Simulation summary

Crystal, Symmetry, Theory, Remark, Result
Be3VO4, Pm-3m, revPBE, -, cell volume (Z = 1) 61.28 Å³
cubic Al3GaAs4, No. 215, PBE+D3(BJ), -, cell volume V (8 atoms) 182.5 Å³
monoclinic La4Ni3Ir, No. 6, DFT-r2SCAN, -, cell volume (8 atoms) 217.0 Å³
hexagonal CsI2Cl, No. 194, HSE06+D3, -, volume of the conventional unit cell (Z = 2) 298.1 Å³; volume per atom 37.26 Å³
rhombohedral CdCoTe2, No. 160, DFT (LDA), not the ground state, cell volume (hexagonal axes) 329.8 Å³; number of atoms in the cell 12; volume per atom 27.48 Å³
orthorhombic K2Li4SbAs, No. 25, MACE-MPA-0 (machine-learned potential), -, unit cell volume 205.7 Å³; number of formula units Z 1
orthorhombic Sr2Au3, No. 71, DFT-r2SCAN, -, unit cell volume (10 atoms) 261.4 Å³
orthorhombic La2RuAu, No. 38, DFT-r2SCAN, -, volume of the conventional unit cell (Z = 2) 205.6 Å³
cubic Lu2AuZn, No. 225, DFT-r2SCAN, -, unit cell volume (16 atoms) 339.0 Å³
Pd4GeSb, Pnma, r²SCAN+rVV10, -, unit cell volume (24 atoms) 385.7 Å³
BaLaCuS3, Pnma, DFT-HSE06, -, unit cell volume (24 atoms) 569.5 Å³; volume per atom 23.73 Å³
rhombohedral Mg2Cd4ZnS7, No. 166, DFT-r2SCAN, -, "unit cell volume (hexagonal axes, Z = 3) 795.8 Å³"
tetragonal Hf4CN3, No. 123, DFT (LDA), -, unit-cell volume 90.72 Å³; number of formula units Z 1
hexagonal MnPtGa, P63/mmc, vdW-DF3-opt2, -, cell volume V (6 atoms) 88.20 Å³
monoclinic Ta2MoO6, No. 12, DFT-r2SCAN, -, volume of the conventional unit cell (18 atoms) 211.8 Å³
As2SeTe2, C2/m, DFT (LDA), -, unit cell volume (Z = 4) 508.2 Å³; volume per atom 25.41 Å³
tetragonal potassium perbromate (KBrO4), No. 88, DFT-HSE06, -, unit cell volume (Z = 4) 410.9 Å³
monoclinic FeNi3Ge4, No. 6, DFT-r2SCAN, -, cell volume V 106.9 Å³; number of atoms in the cell 8; volume per atom 13.36 Å³
monoclinic SnO(SeO4), No. 15, r²SCAN+rVV10, -, volume of the conventional unit cell 394.2 Å³; number of atoms in the cell 28
orthorhombic Pt3S, No. 63, BEEF-vdW, -, conventional cell volume (16 atoms) 270.0 Å³; volume per atom 16.88 Å³
orthorhombic Li2La2Si3, No. 63, DFT-r2SCAN, -, conventional cell volume 590.8 Å³; number of formula units Z 4; volume per atom 21.10 Å³
cubic V4AlSe8, No. 216, DFT-PBEsol, -, unit cell volume (52 atoms) 1015 Å³; volume per atom 19.53 Å³
tetragonal Pd2TiO6, No. 136, r²SCANh, -, unit cell volume 187.6 Å³; number of formula units Z 2
cubic TiB4CO6, No. 216, DFT-r2SCAN, -, unit cell volume (Z = 4) 392.2 Å³